First-principles data

NaMg2Hf2C (space group P-3m1) | DFT (r2SCAN) | magnetic moment per formula unit 0.00 μB
NaTl2O2Cl3 (space group Pmmn) | r2SCAN+rVV10 | magnetic moment per formula unit 0.00 μB
YMnO2(BO3) (space group P-1) | r2SCAN+U | magnetic moment per formula unit 0.00 μB
Hf3Co4Si4 (space group Immm) | DFT-PBE | magnetic moment per formula unit 0.00 μB
YMg2 (space group Fd-3m) | DFT (r2SCAN) | magnetic moment per formula unit 0.00 μB
Fe3Pt4Ni5 (space group Pmmm) | PW91 (remark: another spin order may be lower) | magnetic moment per formula unit 13.59 μB
BaLaF5 (space group P4/mmm) | DFT (r2SCAN) | magnetic moment per formula unit 0.00 μB
NaAg4Mn2Cl12 (space group P2/m) | r2SCAN+U+rVV10 | magnetic moment per formula unit 7.00 μB